Simulation summary

Calculations on HfCu2Al (P63/mmc, #194) with r2SCAN yield a resistivity from phonons at 300 K (in the basal plane) of 22.41 μΩ cm, a resistivity from phonons at 300 K (along c) of 19.95 μΩ cm, an electron-phonon coupling constant λ of 0.257 and an electrons' mean free path at 300 K of 9.137 nm.